Calculated properties

Rh6NiCu [#12] was studied in DFT (r2SCAN), where its cell volume (16 atoms) equals 210.5 Å³ and its volume per atom equals 13.16 Å³.
Ba2RuN2 [#139] was studied in DFT (r2SCAN), where its unit cell volume (Z = 2) equals 226.9 Å³.